Computed values

Calculations on Ti3W4 (Fmmm) with PET-MAD-S 1.6 (machine-learned potential) yield a cell volume V of 456.2 Å³ and a number of atoms in the cell of 28.
Calculations on tetragonal Fe-Al compound Fe2Al (I4_1/amd) with MEAM (force field) yield a cell volume V of 301.3 Å³ and a number of formula units Z of 8.
Calculations on tetragonal Al2SnTe (aluminum tin telluride) (I-42d) with r2SCAN yield a cell volume V of 485.5 Å³ and a number of formula units Z of 4.
With PBEsol, we obtain for orthorhombic Ru-Co-Ni compound RuCo3Ni2 (Amm2) a cell volume V of 130.9 Å³ and a number of formula units Z of 2.
With PBEsol, we obtain for rhombohedral K4BeAs2 (potassium beryllium arsenide) (R-3m) a cell volume V (hexagonal axes, Z = 3) of 704.9 Å³ and a volume per atom of 33.57 Å³.
Calculations on trigonal MgCdS2 (magnesium cadmium sulfide) (P3m1) with LDA yield a cell volume V of 91.46 Å³ and a number of formula units Z of 1.
With MACE-MPA-0+D3(BJ) (machine-learned potential), we obtain for tetragonal LiAgCl2 (lithium silver chloride) (P4/mmm) a cell volume V of 78.08 Å³, a number of atoms in the cell of 4 and a volume per atom of 19.52 Å³.
Calculations on monoclinic lithium zirconate (C2/c) with vdW-DF3-opt2 yield a cell volume V (Z = 4) of 241.9 Å³ and a volume per atom of 10.08 Å³.
Calculations on CsGeBiBr6 (P312) with PET-MAD-S 1.6 (machine-learned potential) yield a cell volume V (9 atoms) of 380.6 Å³ and a volume per atom of 42.29 Å³.
With PBE, we obtain for orthorhombic Cu6B2C3O3 (Pmm2) a cell volume V of 149.6 Å³ and a number of formula units Z of 1.
With r2SCAN, we obtain for CsNaK2I4 (P2/m) a cell volume V of 367.4 Å³ and a number of atoms in the cell of 8.
With SevenNet-0 (machine-learned potential), we obtain for cubic Y-Mn-Co compound YMnCo4 (F-43m) a cell volume V of 329.1 Å³ and a number of atoms in the cell of 24.
With MACE-MPA-0 (machine-learned potential), we obtain for monoclinic V-Pt compound V4Pt (C2/m) a cell volume V of 137.9 Å³ and a number of formula units Z of 2.
With r2SCAN, we obtain for wurtzite InN (P63mc) a cell volume V (Z = 2) of 62.36 Å³.
With r2SCAN, we obtain for orthorhombic Na5CuO2(OH)2 (Pnma) a cell volume V (48 atoms) of 625.0 Å³.
With r²SCAN+rVV10, we obtain for rhombohedral Na4CeY3Se8 (sodium cerium yttrium selenide) (R-3m) a cell volume V (hexagonal axes) of 1235 Å³ and a number of formula units Z of 3.